| Compound | Space group | Method | Result |
|---|---|---|---|
| Na2VBr2Cl2 | Cmmm | r²SCAN+U+rVV10 | mean field temperature 24 K; Curie Weiss temperature -28 K; magnon bandwidth 3.9 meV; fastest magnon speed 2.2 km/s |
| Ba₄Ag₂Mn₂O₂(AsO₃)(AsO₄)₃ | P1, #1 | r²SCAN+U | mean field temperature 64 K; Curie Weiss temperature 64 K; magnon bandwidth 17 meV |
| InVTe₃ | P2₁/m, #11 | r²SCAN+rVV10 | mean field temperature 1320 K; Curie Weiss temperature 1300 K; magnon bandwidth 545 meV; fastest magnon speed 13 km/s |
| NaCu(SO4)F | C2/c | r²SCAN+U | mean field temperature 64 K; Curie Weiss temperature -62 K; magnon bandwidth 33 meV; fastest magnon speed 17 km/s; slowest magnon speed 1.3 km/s |
| BaGdAgSe2S | Cmcm | r²SCAN+rVV10 | mean field temperature 2.6 K; Curie Weiss temperature -3.5 K |
| K₂MnTe₂ | Ibam, #72 | r²SCAN | mean field temperature 520 K; Curie Weiss temperature -538 K; magnon bandwidth 54 meV; fastest magnon speed 28 km/s |